When HfTiGe2 in Amm2 is calculated with MACE-MPA-0 (machine-learned potential) (remark: doubtful), the cell volume is 139.5 Å³ and the number of atoms in the cell is 8.
We ran DFT-PBEsol on YNiAl2 in Cmcm and found that its unit-cell volume is 277.7 Å³, its number of atoms in the cell is 16 and its volume per atom is 17.35 Å³.
We ran r2SCAN+rVV10 on SnZnO2 in Cmc21 and found that its cell volume V is 246.2 Å³ and its number of formula units Z is 4.
We ran optPBE-vdW on LaLiNaKI6 in R3 and found that its unit-cell volume (hexagonal axes, 30 atoms) is 1254 Å³ and its volume per atom is 41.81 Å³.
When ThCr2Si2-type SrPd2Sb2 in I4/mmm is calculated with DFT-PBE, the unit cell volume (10 atoms) is 243.3 Å³.
When Rh3Os3Pr2B4 in P6/mmm is calculated with r2SCAN+rVV10, the unit cell volume is 162.5 Å³ and the number of atoms in the cell is 12.
We ran DFT-PBE on MoMg2O4Br2 in Amm2 and found that its cell volume is 1189 Å³, its number of atoms in the cell is 36 and its volume per atom is 33.03 Å³.
We ran rVV10 on Hg3In2GaTe3I3 in P31m and found that its cell volume V is 439.9 Å³, its number of formula units Z is 1 and its volume per atom is 36.66 Å³.
When In17Ru4Gd2 in I-42m is calculated with PBE+U, the unit cell volume is 1122 Å³, the number of formula units Z is 2 and the volume per atom is 24.40 Å³.
When C5H14ClN3 in P21/c is calculated with optB88-vdW, the unit-cell volume is 776.2 Å³, the number of formula units Z is 4 and the volume per atom is 8.437 Å³.
We ran MACE-MPA-0 (machine-learned potential) on ZnSnSb2 in R3m and found that its unit-cell volume (hexagonal axes) is 386.6 Å³ and its number of formula units Z is 3.
We ran r2SCAN+D4 on N2O4Cl2 in P21/c and found that its volume of the unit cell (16 atoms) is 286.2 Å³ and its volume per atom is 17.89 Å³.
We ran PBE+D3(BJ) on I-AuBr and found that its volume of the conventional unit cell is 450.4 Å³ and its number of atoms in the cell is 16.
When CaCeBi2O6 in P-1 is calculated with DFT-r2SCAN, the cell volume (20 atoms) is 339.6 Å³.
We ran DFT-r2SCAN on EuCs2I4 in I4/mmm and found that its volume of the conventional unit cell is 775.0 Å³ and its number of atoms in the cell is 14.
When Pt7Mo in I4/mmm is calculated with GFN1-xTB (tight binding), the volume of the unit cell (Z = 2) is 284.0 Å³.
We ran DFT-r2SCAN on Na2ZnSiO4 in Pc and found that its cell volume is 199.4 Å³ and its number of formula units Z is 2.
We ran PET-OMat-S (machine-learned potential) on In4Ag4Se5S3 in P1 and found that its volume of the unit cell is 440.5 Å³ and its number of formula units Z is 1.
When Ba3Hf3Al2C2 in P-4m2 is calculated with PET-OMat-S (machine-learned potential), the conventional cell volume is 253.6 Å³, the number of formula units Z is 1 and the volume per atom is 25.36 Å³.
When Ga3AlO4F4 in P3m1 is calculated with PBEsol+D3, the unit-cell volume is 137.6 Å³ and the number of atoms in the cell is 12.
When InGaS2 in P3m1 is calculated with rev-vdW-DF2, the volume of the unit cell is 288.8 Å³ and the number of formula units Z is 3.
When ZnMgS2 in Pna21 is calculated with DFT-r2SCAN, the conventional cell volume is 338.0 Å³ and the number of atoms in the cell is 16.
We ran MACE-MPA-0 (machine-learned potential) on IrCoLa in Imma and found that its unit cell volume (12 atoms) is 215.9 Å³ and its volume per atom is 17.99 Å³.
We ran DFT-PBE on NbTaK2O6 in Fm-3m and found that its unit-cell volume (40 atoms) is 519.8 Å³.
When NiCoFe in I4mm is calculated with DFT-PBEsol, the unit cell volume (Z = 2) is 63.88 Å³.
We ran DFT-r2SCAN on Sn6Ir4Sr in I-42m and found that its volume of the unit cell (22 atoms) is 480.5 Å³ and its volume per atom is 21.84 Å³.
We ran DFT-r2SCAN on Pb2Mg5 in Ibam and found that its cell volume V (28 atoms) is 677.3 Å³.
We ran DFT-r2SCAN on CoSi2 in C2/m and found that its cell volume is 149.1 Å³ and its number of atoms in the cell is 12.
We ran r2SCANh on xenotime-type LuAsO4 and found that its unit cell volume (Z = 4) is 300.2 Å³ and its volume per atom is 12.51 Å³.
When CrVO4-type InPO4 in Cmcm is calculated with DFT-r2SCAN, the conventional cell volume is 291.4 Å³ and the number of atoms in the cell is 24.
We ran DFT-r2SCAN on FeSmC2 in Amm2 and found that its unit cell volume is 104.8 Å³ and its number of formula units Z is 2.
When In2AlAs3 in P6322 is calculated with DFT-PBEsol, the volume of the unit cell is 256.9 Å³ and the number of atoms in the cell is 12.